Task: estimate the DFT-r2SCAN result for CeRu4P12 in Im-3, No. 204.
Answer: volume of the unit cell (Z = 2) 524.6 Å³

Task: estimate the SevenNet-l3i5 (machine-learned potential) result for ScInO3 in R32, No. 155.
Answer: unit cell volume (hexagonal axes, 30 atoms) 378.8 Å³

Task: estimate the PET-OMat-S (machine-learned potential) result for AlTaNbMo3 in Cmm2, No. 35.
Answer: cell volume (Z = 2) 197.5 Å³

Task: estimate the DFT-r2SCAN result for Cu2CrTe3 in C2/m, No. 12.
Answer: conventional cell volume (Z = 4) 564.0 Å³

Task: estimate the DFT-PBEsol result for Ag in Fm-3m.
Answer: volume of the unit cell 66.56 Å³ and number of atoms in the cell 4

Q: What does r²SCAN+rVV10 give for C15H14O7 in P21, No. 4?
A: The volume of the conventional unit cell is 658.8 Å³, the number of atoms in the cell is 72 and the volume per atom is 9.150 Å³.

Task: estimate the Stillinger-Weber (force field) result for ordered Zn0.5Cd0.5S in P-4m2, No. 115.
Answer: cell volume V 88.63 Å³ and number of atoms in the cell 4

Task: estimate the DFT-r2SCAN result for La5In2Ga in Pbam.
Answer: unit-cell volume (16 atoms) 509.6 Å³

Task: estimate the DFT-r2SCAN result for K3ReN3 in P21/c, No. 14.
Answer: unit cell volume 549.1 Å³ and number of atoms in the cell 28

Task: estimate the DFT-r2SCAN result for Li2HoBiS4 in P2/m, No. 10.
Answer: cell volume (Z = 1) 167.0 Å³

Q: What does WC give for KHBr2 in R-3m, No. 166?
A: The unit cell volume (hexagonal axes, Z = 3) is 437.2 Å³.

Task: estimate the r²SCAN+rVV10 result for Li2Pb2S3 in C2/c, No. 15.
Answer: unit cell volume 653.0 Å³ and number of formula units Z 4